First-principles data

FeB-type HfSi (Pnma); BLYP; unit-cell volume (8 atoms): 143.3 Å³; volume per atom: 17.91 Å³
rhombohedral germanium telluride; r²SCAN; unit cell volume (hexagonal axes, Z = 3): 167.7 Å³
chalcopyrite copper indium sulfide (No. 122); r²SCAN; unit-cell volume (16 atoms): 339.9 Å³; volume per atom: 21.25 Å³
CuNa5SbAs (No. 160); r²SCAN; cell volume (hexagonal axes): 586.4 Å³; number of atoms in the cell: 24
Pb3Ca (No. 221); PBEsol; unit cell volume: 114.8 Å³; number of atoms in the cell: 4
Fe2K3O4Cl (No. 21); PBE; conventional cell volume (20 atoms): 461.2 Å³; volume per atom: 23.06 Å³
LiRbCN2 (No. 13); r²SCAN; volume of the unit cell (Z = 2): 147.5 Å³; volume per atom: 14.75 Å³
Ti2SiGe (No. 187); PBEsol; volume of the conventional unit cell: 67.67 Å³; number of formula units Z: 1; volume per atom: 16.92 Å³
SnK2TeO6 (No. 146); SevenNet-l3i5 (machine-learned potential); cell volume V (hexagonal axes, Z = 3): 487.0 Å³
MnAu (Pm-3m); LDA; volume of the unit cell (2 atoms): 29.93 Å³
WSbBi (No. 31); PET-OMAD-S (machine-learned potential) (remark: doubtful: it relaxed to a cell whose proportions differ from the given one's by over 8%); conventional cell volume (6 atoms): 143.0 Å³; volume per atom: 23.83 Å³
alpha-copper indium diselenide; PBEsol; volume of the conventional unit cell: 385.8 Å³; number of atoms in the cell: 16